AuAgCa4N2 (Amm2, #38), superlattice, 1/1 stacking by PET-OMAD-S (machine-learned potential) => θD from the mean sound velocity 308.3 K
ZnMnSr2O2Se2 (Cm, #8) by PET-OMat-S (machine-learned potential) => θD from the mean sound velocity 280.1 K
FrCrS2 (R-3m) by PBEsol => θD from the mean sound velocity 282.7 K
ordered Sr0.5Ca0.5GeO3 (Pmma, #51), superlattice, 2/2 stacking by HISS => θD from the mean sound velocity 747.2 K
CrLi3H6 (C2/m, #12) by PBEsol => θD from the mean sound velocity 682.1 K
InWO4 (Cmmm, #65) by PBEsol => θD from the mean sound velocity 451.1 K
Al8Ag2Ni2W3Ru (Fmmm, #69) by HSE06 => θD from the mean sound velocity 395.8 K
Nb2WTaC4 (Pmm2, #25) by PBEsol => θD from the mean sound velocity 567.8 K
ordered Rb3Au2Br0.5Cl0.5 (I4/mmm, #139) by HSE06 => θD from the mean sound velocity 118.3 K
ordered K0.25Na0.25Li0.5BeSb0.5P0.5 (Cm, #8) by PBEsol => θD from the mean sound velocity 362.0 K
AlCdAuTe3 (Cm, #8) by r2SCAN => θD from the mean sound velocity 174.8 K
Au2AgY (P4/mmm, #123) by PBEsol => θD from the mean sound velocity 167.5 K
BaO4 (C2/c, #15) by PBEsol => θD from the mean sound velocity 240.8 K
Cd3PCl3 (Pm, #6), in the unit cell of Cd3AsCl3 by PBEsol => θD from the mean sound velocity 160.0 K